Calculations on monoclinic C₄H₄O₂ (#4) (under 0.5 GPa) with HSE06+BSE yield a binding energy of the lowest direct exciton of 2.676 eV and an energy of the lowest bright exciton of 3.745 eV.
Calculations on monoclinic AlSeF (#12) with HSE06+BSE yield a binding energy of the lowest direct exciton of 0.796 eV and a refractive index at 589 nm with excitons of 2.172.
Calculations on hexagonal SiHBr₃ (#173) with HSE06+BSE yield a binding energy of the lowest direct exciton of 2.277 eV, an energy of the lowest bright exciton of 4.273 eV and a refractive index at 589 nm with excitons of 1.770.
Calculations on rhombohedral CaMgSe₂ (#160) with HSE06+BSE yield a binding energy of the lowest direct exciton of 0.283 eV and a refractive index at 589 nm with excitons of 2.662.
Calculations on monoclinic HfIn₂F₈ (#12) with G0W0+BSE yield a binding energy of the lowest direct exciton of 1.121 eV, an energy of the lowest bright exciton of 5.202 eV and a refractive index at 589 nm with excitons of 1.620.
Calculations on cubic Ra₂LaPO₆ (#225) with HSE06+BSE (remark: doubtful) yield a binding energy of the lowest direct exciton of 0.914 eV and a refractive index at 589 nm with excitons of 2.111.
Calculations on trigonal CsKTeF₆ (#149) with HSE06+BSE yield a binding energy of the lowest direct exciton of 2.188 eV, an energy of the lowest bright exciton of 3.224 eV, an onset of strong absorption (10 per μm) of 3.160 eV, a reflectance at 589 nm of 5.449 % and a refractive index at 589 nm of 1.609.
Calculations on tetragonal K₂NaGeOF₅ (#107) (ε_biax = +2.25% in the (110) plane) with G0W0+BSE yield a binding energy of the lowest direct exciton of 1.889 eV, an energy of the lowest bright exciton of 5.306 eV and a refractive index at 589 nm with excitons of 1.472.
Calculations on rhombohedral Na₂LaO₆I (#148) (ε_biax = -2% in the (112̄0) plane) with HSE06+BSE (remark: doubtful) yield a binding energy of the lowest direct exciton of 1.660 eV and a refractive index at 589 nm with excitons of 1.907.
Measurements on Lu2Si2O7 (C2/m) find a refractive index of 1.74 (Ce-doped). Calculations on Lu2Si2O7 (Fd-3m) (on the lattice of Sc2Si2O7) with HSE06+BSE (remark: doubtful) yield a binding energy of the lowest direct exciton of 1.205 eV, an energy of the lowest bright exciton of 6.227 eV and a refractive index at 589 nm with excitons of 1.994.
Measurements on unstrained CaF2 (Fm-3m) find an exciton binding energy of 1 eV (single crystal, from exciton peak to conduction band bottom, spectra accuracy about 0.6 eV, X-ray emission/quantum yield spectra). Measurements on unstrained CaF2 (fluorspar, Fm-3m) find a refractive index of 1.434 (at 589 nm). With HSE06+BSE, we obtain for fluorite CaF₂ (-0.75% [110] uniaxial strain) a binding energy of the lowest direct exciton of 1.313 eV, an energy of the lowest bright exciton of 8.384 eV and a refractive index at 589 nm with excitons of 1.574.
With HSE06+BSE, we obtain for hexagonal BaAlBO₃F₂ (#176) (under 8 GPa) a binding energy of the lowest direct exciton of 1.810 eV, an energy of the lowest bright exciton of 7.928 eV and a refractive index at 589 nm with excitons of 1.741.
With HSE06+BSE, we obtain for tetragonal SrPbCr₂O₈ (#119) (at the lattice parameters of SrCaCr₂O₈) a binding energy of the lowest direct exciton of 1.643 eV and an energy of the lowest bright exciton of 2.485 eV.
With HSE06+BSE, we obtain for cubic Ag₂MoO₄ (#227) a binding energy of the lowest direct exciton of 0.699 eV and a refractive index at 589 nm with excitons of 2.236.
Calculations on rhombohedral MgSc₂O₄ (#160) (at the lattice parameters of MgGa₂O₄) with HSE06+BSE yield a binding energy of the lowest direct exciton of 0.736 eV, an energy of the lowest bright exciton of 5.304 eV and a refractive index at 589 nm with excitons of 1.964.
Measurements on BiOF (zavaritskite, P4/nmm) at ambient pressure find a refractive index of 2.213 (at 589 nm). Calculations on BiOF (R-3m) (at 3 GPa) with HSE06+BSE yield a binding energy of the lowest direct exciton of 0.389 eV and a refractive index at 589 nm with excitons of 2.328.
Calculations on orthorhombic Cl (#61) (under 8 GPa) with HSE06+BSE yield a binding energy of the lowest direct exciton of 0.995 eV.
Calculations on orthorhombic POCl₃ (#31) with HSE06+BSE yield a binding energy of the lowest direct exciton of 3.201 eV, an energy of the lowest bright exciton of 4.543 eV and a refractive index at 589 nm with excitons of 1.635.
Calculations on rhombohedral SrCaS₂O₈ (#148) (uniaxial ε_[0001] = +1.6%, ε⊥ = 0) with HSE06+BSE yield a binding energy of the lowest direct exciton of 1.147 eV and a refractive index at 589 nm with excitons of 1.704.
Calculations on tetragonal Ca₂HfTiO₆ (#87) (under 6 GPa) with G0W0+BSE yield a binding energy of the lowest direct exciton of 0.480 eV, an energy of the lowest bright exciton of 4.616 eV and a refractive index at 589 nm with excitons of 2.236.
Calculations on pyrochlore-type La₂Zr₂O₇ with HSE06+BSE (remark: doubtful) yield a binding energy of the lowest direct exciton of 0.579 eV and a refractive index at 589 nm with excitons of 2.086.
Calculations on tetragonal GeTiO₃ (#99) with HSE06+BSE yield a binding energy of the lowest direct exciton of 0.553 eV, a reflectance at 589 nm of 18.15 % and a refractive index at 589 nm of 2.484.
With HSE06+BSE, we obtain for CsC2O2 (C2/m) (+1.2% uniaxial strain along [010]) a binding energy of the lowest direct exciton of 2.934 eV.
Calculations on monoclinic C₂H₃AuClN (#11) (under 0.5 GPa) with G0W0+BSE yield a binding energy of the lowest direct exciton of 1.104 eV, an energy of the lowest bright exciton of 4.621 eV and a refractive index at 589 nm with excitons of 1.918.
With HSE06+BSE, we obtain for 3R-CuCNS (-0.8% [112̄0] uniaxial strain) a binding energy of the lowest direct exciton of 0.414 eV, an energy of the lowest bright exciton of 3.282 eV and a refractive index at 589 nm with excitons of 2.331.